norsethite barium magnesium carbonate [#167] | r2SCAN meta-GGA | electron polaron coupling constant α 5.50 | electron polaron binding energy Ep 248 meV | valence-band Fröhlich constant 9.49 | ⟨ħω_LO⟩ 41 meV
Sr₂ZnBiP [#11] | r²SCAN+rVV10 and r²SCAN | electron polaron coupling constant α 0.888 | electron polaron binding energy Ep 19 meV | e⁻ polaron eff. mass 0.71 m_e | valence-band Fröhlich constant 0.538 | stabilisation energy of the hole polaron 11 meV | polaronic hole mass 0.14 m_e
InSbSe3 [Pnma] | r²SCAN+rVV10 and r²SCAN | electron polaron coupling constant α 1.06 | electron polaron binding energy Ep 20 meV | e⁻ polaron eff. mass 0.45 m_e | ⟨ħω_LO⟩ 19 meV
cubic lutetium sesquioxide | r2SCAN meta-GGA | electron polaron coupling constant α 1.67 | electron polaron binding energy Ep 119 meV | e⁻ polaron eff. mass 0.61 m_e | valence-band Fröhlich constant 4.05 | stabilisation energy of the hole polaron 300 meV | polaronic hole mass 8.4 m_e
Ag₃SF [#146] | r2SCAN meta-GGA | electron polaron coupling constant α 1.08 | electron polaron binding energy Ep 21 meV | e⁻ polaron eff. mass 0.36 m_e | valence-band Fröhlich constant 2.36 | stabilisation energy of the hole polaron 46 meV | polaronic hole mass 2.3 m_e
Sm₃SbO₇ [#63] | r2SCAN meta-GGA | electron polaron coupling constant α 2.88 | electron polaron binding energy Ep 142 meV | e⁻ polaron eff. mass 1.0 m_e | valence-band Fröhlich constant 5.02 | stabilisation energy of the hole polaron 266 meV | ⟨ħω_LO⟩ 47 meV
SrO₃ [#41] | r2SCAN meta-GGA | electron polaron coupling constant α 5.61 | valence-band Fröhlich constant 7.26 | ⟨ħω_LO⟩ 33 meV
demicheleite-(Br) (bismuth thiobromide) [#62] | r²SCAN+rVV10 and r²SCAN | electron polaron coupling constant α 1.89 | electron polaron binding energy Ep 35 meV | e⁻ polaron eff. mass 0.63 m_e | valence-band Fröhlich constant 2.58 | stabilisation energy of the hole polaron 49 meV | polaronic hole mass 1.5 m_e
indium(II) telluride (InTe) [#187] | r²SCAN+rVV10 and r²SCAN | electron polaron coupling constant α 0.193 | electron polaron binding energy Ep 3.8 meV | e⁻ polaron eff. mass 0.10 m_e | valence-band Fröhlich constant 0.367 | stabilisation energy of the hole polaron 7.4 meV | polaronic hole mass 0.21 m_e
CaSiN2 [I-42d] | r2SCAN meta-GGA | electron polaron coupling constant α 2.55 | electron polaron binding energy Ep 182 meV | e⁻ polaron eff. mass 2.5 m_e | valence-band Fröhlich constant 2.76 | stabilisation energy of the hole polaron 193 meV | polaronic hole mass 2.8 m_e
potassium tetrafluoropalladate(II) (K₂PdF₄) [#12] | r2SCAN meta-GGA | electron polaron coupling constant α 13.8 | ⟨ħω_LO⟩ 34 meV
ordered SiTe₀.₅Se₁.₅ [#8] | r²SCAN+rVV10 and r²SCAN | electron polaron coupling constant α 0.446 | electron polaron binding energy Ep 22 meV | e⁻ polaron eff. mass 0.65 m_e | valence-band Fröhlich constant 0.632 | stabilisation energy of the hole polaron 30 meV | polaronic hole mass 1.5 m_e
Y2GeO5 [C2/c] | r2SCAN meta-GGA | electron polaron coupling constant α 2.10 | electron polaron binding energy Ep 138 meV | e⁻ polaron eff. mass 0.72 m_e | ⟨ħω_LO⟩ 64 meV
WMoTe4 [Cmm2] | r²SCAN+rVV10 and r²SCAN | electron polaron coupling constant α 0.070 | electron polaron binding energy Ep 2.0 meV | e⁻ polaron eff. mass 0.67 m_e | ⟨ħω_LO⟩ 29 meV
Ag₂ScInS₄ [#82] | r2SCAN meta-GGA | electron polaron coupling constant α 0.734 | electron polaron binding energy Ep 26 meV | e⁻ polaron eff. mass 0.45 m_e | valence-band Fröhlich constant 1.74 | stabilisation energy of the hole polaron 62 meV | polaronic hole mass 3.1 m_e
Sn(PO₄)F [#62] | r2SCAN meta-GGA | electron polaron coupling constant α 2.22 | electron polaron binding energy Ep 150 meV | e⁻ polaron eff. mass 0.74 m_e | ⟨ħω_LO⟩ 66 meV
YCuSnS₃ [#40] | r2SCAN meta-GGA | electron polaron coupling constant α 1.61 | electron polaron binding energy Ep 52 meV | e⁻ polaron eff. mass 1.3 m_e | valence-band Fröhlich constant 1.54 | stabilisation energy of the hole polaron 49 meV | polaronic hole mass 1.2 m_e
ZnRh2Se4 [Fd-3m] | r2SCAN meta-GGA | electron polaron coupling constant α 0.069 | electron polaron binding energy Ep 1.3 meV | e⁻ polaron eff. mass 0.30 m_e | valence-band Fröhlich constant 0.157 | stabilisation energy of the hole polaron 3.1 meV | polaronic hole mass 1.3 m_e
AgCu₂PS₄ [#31] | r2SCAN meta-GGA | electron polaron coupling constant α 0.254 | electron polaron binding energy Ep 8.5 meV | e⁻ polaron eff. mass 0.27 m_e | valence-band Fröhlich constant 0.440 | stabilisation energy of the hole polaron 15 meV | polaronic hole mass 0.83 m_e
LuGaO₃ [#185] | r2SCAN meta-GGA | electron polaron coupling constant α 1.43 | electron polaron binding energy Ep 105 meV | e⁻ polaron eff. mass 0.48 m_e | ⟨ħω_LO⟩ 72 meV
Zn2TeSe [R3m] | r²SCAN+rVV10 and r²SCAN | electron polaron coupling constant α 0.314 | electron polaron binding energy Ep 8.8 meV | e⁻ polaron eff. mass 0.14 m_e | valence-band Fröhlich constant 0.600 | stabilisation energy of the hole polaron 17 meV | polaronic hole mass 0.51 m_e
Dy3NS3 [Pnma] | r2SCAN meta-GGA | electron polaron coupling constant α 1.43 | electron polaron binding energy Ep 59 meV | e⁻ polaron eff. mass 0.67 m_e | valence-band Fröhlich constant 2.03 | stabilisation energy of the hole polaron 87 meV | ⟨ħω_LO⟩ 41 meV
Sr2CaBN3 [P4/mmm] | r2SCAN meta-GGA | electron polaron coupling constant α 2.14 | electron polaron binding energy Ep 88 meV | e⁻ polaron eff. mass 0.51 m_e | valence-band Fröhlich constant 3.65 | stabilisation energy of the hole polaron 150 meV
BiAlF₆ [#148] | r2SCAN meta-GGA | electron polaron coupling constant α 5.01 | electron polaron binding energy Ep 288 meV | e⁻ polaron eff. mass 4.0 m_e | valence-band Fröhlich constant 15.1 | ⟨ħω_LO⟩ 53 meV
LiBeN2H5F4 [Pna21] | r2SCAN meta-GGA | electron polaron coupling constant α 5.66 | ⟨ħω_LO⟩ 57 meV
Ba2AsF7 [C2/c] | r2SCAN meta-GGA | electron polaron coupling constant α 11.6 | valence-band Fröhlich constant 19.3 | ⟨ħω_LO⟩ 42 meV
CaLaNS [#160] | r2SCAN meta-GGA | electron polaron coupling constant α 1.57 | electron polaron binding energy Ep 85 meV | e⁻ polaron eff. mass 0.89 m_e | ⟨ħω_LO⟩ 53 meV
MgGaAlO₄ [#91] | r2SCAN meta-GGA | electron polaron coupling constant α 1.44 | electron polaron binding energy Ep 132 meV | e⁻ polaron eff. mass 0.46 m_e | ⟨ħω_LO⟩ 90 meV